First-principles data

1. tetragonal La2RuInO6 (lanthanum ruthenium indium oxide) [I4/m, no. 87]: DFT-PBEsol (remark: another spin order may be lower) net magnetic moment 1.0 μB per formula unit
2. tetragonal intermetallic Mn3Cu3ZnAl5 [P4mm, no. 99]: DFT-PBEsol (remark: another spin order may be lower) net magnetic moment 6.37 μB per formula unit
3. orthorhombic Fe3NiB2 (iron nickel boride) [Fmm2, no. 42]: DFT-PBEsol net magnetic moment 5.92 μB per formula unit
4. monoclinic K2Mn2C12O12·2H2O [P2_1/c, no. 14]: DFT-r2SCAN net magnetic moment 0.00 μB per formula unit